Simulation summary

| Formula | Symmetry | Theory | Remark | Energy of mixing from Mg3Au2Ge4 and Mg3Au2In4 in the C2/m structure [meV/atom] |
|---|---|---|---|---|
| In2Au2Mg3Ge2 | Cm | DFT (LDA) | doubtful: it includes the strain energy of another functional's geometry | 13.10 |